{"compound": "Ta3Cr", "space_group": "Pm-3n", "method": "GGA-PBEsol", "remark": "other calculations of this phase find no net moment", "net magnetic moment per formula unit [μB]": 1.22}